Simulation summary

Q: What does r²SCAN give for a germanium divacancy in zinc-blende Si0.5Ge0.5 (alloy with ordered site occupancy) (remark: v_Ge–v_Ge(-1) can rearrange into a lower defect; v_Ge–v_Ge(-2) can rearrange into a lower defect; a lower state of v_Ge–v_Ge(-2) may be missing)?
A: The (−/2−) CTL above the VBM is 0.46 eV.

Task: estimate the r2SCAN with HSE06 band edges result for an Ag-site vacancy in tetragonal CdCuAgSiS4 (I-4).
Answer: (0/−) CTL above the VBM 0.15 eV and (0/−) CTL below the CBM 1.97 eV